crystal, symmetry, system, method, "ω_log (r2SCAN, with any SOC correction) [meV]", "clean-limit λL (r2SCAN, SOC-corrected where applicable) [nm]", "coherence length ξ of the defect-free superconductor from r2SCAN, with any correction for spin-orbit interaction [nm]", "relative width of the superconducting gap distribution on the Fermi surface in r2SCAN, with any spin-orbit coupling correction [%]", r2SCAN λ⟨ω²⟩ with spin-orbit correction where applied [meV²]
MgAgB, "P-3m1, #164", spin-orbit: if heavy, r2SCAN, 35.5, 40, 3483, 406, 1294